DFT results

At the PBEsol level, chromium(III) fluoride (space group R-3c, no. 167) shows a total spin moment of 0.00 μB per formula unit.
At the PBE+U level, gadolinium stannate (space group Fd-3m, no. 227) (remark: other calculations of this phase find no net moment) shows a total spin moment of 14.00 μB/formula unit.
At the r²SCAN level, the barium manganese oxide BaMnO2 (space group Pna21, no. 33) shows a total spin moment of 0.00 μB/formula unit.
At the optB88-vdW level, the yttrium manganese oxide YMn2O6 (space group P-31m, no. 162) shows a total magnetic moment of 5.00 μB per formula unit.
At the HSE06 level, LaBa2SbO6 (space group Fm-3m, no. 225) shows a net magnetisation per formula unit of 0.00 μ_B.
At the PBEsol level, the Pt-Ga-Sn compound Pt6Ga5Sn (space group P-62m, no. 189) shows a magnetic moment of 0.00 μB/formula unit.
At the r²SCAN level, the cobalt vanadium oxide Co2V3O10 (space group P-1, no. 2) shows a total magnetic moment of 1.00 μB/formula unit.
At the r²SCAN level, TiZr2SiO8 (space group P2, no. 3) shows a magnetic moment of 0.00 μB per formula unit.